Simulation summary

LaIn3S6 in P2_1/m, no. 11
functional: r2SCAN shifted to the HSE06 gap
calculated onset above band gap: 0.18 eV
onset of direct absorption at 10 per μm: 3.04 eV
direct absorption at 589 nm: 1.0 per μm
efficiency of an ideal solar cell 0.5 μm thick by direct absorption: 18.8 %

CsMg2Cd2As3 in P4mm, no. 99
functional: DFT (PBEsol)
volume: 26.6 Å³ per atom

In2UBr2Cl4 in C2/m
functional: r2SCAN+U
quadrupole coupling size (Br): 90.8 MHz
highest NQR line (Br): 48.6 MHz
field gradient Vzz (Cl): -2.90 ×10²¹ V/m²
field gradient's asymmetry (Cl): 0.47
quadrupole coupling size (Cl): 5.73 MHz
highest NQR line (Cl): 2.97 MHz

RaIrCl6 in C2/c, no. 15
functional: r2SCAN+rVV10
electron density of states mass: 10 m_e
effective density of conduction states at 300 K: 8.1e+20 per cm³
distance to the next conduction band of its spin: 0.00 eV
hole mass: 9.0 m_e
hole density of states mass: 6.6 m_e
effective density of valence states at 300 K: 4.3e+20 per cm³

Ag2TiF6 in P-31m, no. 162
functional: DFT (r2SCAN)
remark: has imaginary modes
electronic permittivity: 3.07
ionic permittivity: 5.97
refractive index: 1.75
birefringence: 0.009
reflectance below the gap: 0.075
electronic polarisability: 12.7 Å³ per formula unit

amorphous Si54Mg46 oxide
functional: DFT (r2SCAN)
remark: a learned potential made the glass
static dielectric constant: 6.222

TiO(SO4) in P2_12_12_1, no. 19
functional: DFT (r2SCAN)
net moment: 0.00 μB per atom

Sr3Pt8Sn in R3m, no. 160
functional: DFT (r2SCAN)
resistivity times mean free path along worst axis: 20.7 ×10⁻¹⁶ Ω m²

α-MnSe in Fm-3m, no. 225
functional: DFT (r2SCAN)
calculated band gap: 1.51 eV
experiment: band gap = 2.5 eV (NaCl type)

Li2Sn3(P2O7)2 in P-1, no. 2
functional: DFT (r2SCAN)
volume: 14.0 Å³ per atom

Ti2RuFeO6 in Cm, no. 8
functional: DFT (PBEsol)
density of states within about 0.2 eV of the Fermi level: 0.364 states/eV per atom
spin polarisation near the Fermi level: -77.83 %
largest spin moment on one atom: 3.598 μB

Fe4Co2SiGe in P-4m2, no. 115
functional: DFT (PBEsol)
volume: 10.9 Å³ per atom